Calculated properties

r2SCAN+D3(BJ) predicts that Mo2Se3Te (P-1) has a volume of the unit cell of 268.4 Å³, a number of formula units Z of 2 and a volume per atom of 22.37 Å³.
SevenNet-0 (machine-learned potential) gives Cd4ZnSe3STe (C2) a volume of the unit cell of 578.3 Å³, a number of formula units Z of 2 and a volume per atom of 28.91 Å³.
WC predicts that AgInSn (F-43m) has a volume of the unit cell of 301.0 Å³, a number of formula units Z of 4 and a volume per atom of 25.08 Å³.
SCAN predicts that InBNP (P3m1) has a volume of the unit cell (4 atoms) of 55.14 Å³.
r2SCAN meta-GGA predicts that rhombohedral Na4InPu3S8 (No. 166) has a volume of the unit cell (hexagonal axes, Z = 3) of 1114 Å³.
DFT (PBEsol) predicts that 4H-Ag (P63/mmc) has a volume of the unit cell of 66.71 Å³, a number of atoms in the cell of 4 and a volume per atom of 16.68 Å³.
r2SCAN meta-GGA predicts that monoclinic Gd2Pt12B5 (No. 8) has a volume of the unit cell (38 atoms) of 559.0 Å³ and a volume per atom of 14.71 Å³.
r2SCAN+U gives monoclinic K3CaCe2O6 (No. 12) a volume of the unit cell of 407.8 Å³ and a number of atoms in the cell of 24.
r2SCAN+rVV10 gives tetragonal CuHfN2 (No. 141) a volume of the unit cell (Z = 4) of 180.7 Å³.
AM05 predicts that tetragonal SrFeNO2 (No. 123) has a volume of the unit cell of 55.27 Å³, a number of atoms in the cell of 5 and a volume per atom of 11.05 Å³.
MACE-MPA-0 (machine-learned potential) predicts that V8CrW3 (C2/m) has a volume of the unit cell of 338.6 Å³ and a number of atoms in the cell of 24.
r2SCAN meta-GGA predicts that cubic Mg3Ru2 (No. 213) has a volume of the unit cell of 330.0 Å³ and a number of atoms in the cell of 20.
DFT (PBEsol) gives monoclinic SbGaO3 (No. 8) a volume of the unit cell of 129.1 Å³ and a number of atoms in the cell of 10.
r2SCAN meta-GGA gives TiRuO3 (R3c) a volume of the unit cell (hexagonal axes, Z = 6) of 308.2 Å³.
r2SCANh predicts that SrAlSiH (P-3m1) has a volume of the unit cell (8 atoms) of 154.7 Å³ and a volume per atom of 19.34 Å³.
DFT-LDA gives CsRbSnBr6 (F-43m) a volume of the unit cell (36 atoms) of 1143 Å³.
PET-OMat-S (machine-learned potential) predicts that m-Ni4B3 has a volume of the unit cell of 236.9 Å³ and a number of formula units Z of 4.
r2SCAN meta-GGA gives rhombohedral NdHfAl2 (No. 166) a volume of the unit cell (hexagonal axes) of 2134 Å³, a number of atoms in the cell of 96 and a volume per atom of 22.23 Å³.
r2SCAN+rVV10 gives CsBiP2S6 (P21) a volume of the unit cell of 526.0 Å³, a number of atoms in the cell of 20 and a volume per atom of 26.30 Å³.
r2SCAN meta-GGA predicts that NaLa2Rh3PdGe3 (P-4m2) has a volume of the unit cell (Z = 1) of 191.5 Å³ and a volume per atom of 19.15 Å³.
RPBE gives NbRuIrCo (Pmmm) a volume of the unit cell (4 atoms) of 57.11 Å³.
HSE06+D3 gives orthorhombic K4Na2(O2)3 (No. 61) a volume of the unit cell (48 atoms) of 768.5 Å³ and a volume per atom of 16.01 Å³.
DFT (PBEsol) predicts that monoclinic ordered Sn0.25Ge0.75Te (No. 8) has a volume of the unit cell (16 atoms) of 435.7 Å³.
r2SCAN meta-GGA gives LaAg3Al4O12 (Im-3) a volume of the unit cell of 398.4 Å³, a number of atoms in the cell of 40 and a volume per atom of 9.960 Å³.
r2SCAN meta-GGA gives orthorhombic Rb2NbVO6 (No. 26) a volume of the unit cell of 358.8 Å³ and a number of formula units Z of 2.
DFT (PBEsol) gives orthorhombic GeWO5 (No. 51) a volume of the unit cell (Z = 2) of 169.6 Å³ and a volume per atom of 12.12 Å³.
r2SCAN+U gives tetragonal FeTiSbO6 (No. 102) a volume of the unit cell of 196.0 Å³, a number of formula units Z of 2 and a volume per atom of 10.89 Å³.
DFT (PBE) gives tetragonal W4BS (No. 119) a volume of the unit cell of 172.2 Å³ and a number of formula units Z of 2.
DFT (PBE) gives tetragonal K3NbO8 (No. 121) a volume of the unit cell of 382.3 Å³, a number of atoms in the cell of 24 and a volume per atom of 15.93 Å³.
r2SCAN+rVV10+SOC gives tetragonal Pd6PTe2 (No. 107) a volume of the unit cell (Z = 2) of 323.6 Å³.
r2SCAN meta-GGA predicts that tetragonal YRhPtSi2 (No. 129) has a volume of the unit cell (10 atoms) of 167.3 Å³.
DFT (PBE) gives In (Fm-3m) a volume of the unit cell of 109.2 Å³ and a number of atoms in the cell of 4.